DFT results

formula; symmetry; theory; net magnetic moment [μB per formula unit]
K2AgFeF6; Fm-3m; r²SCAN+U; 0.00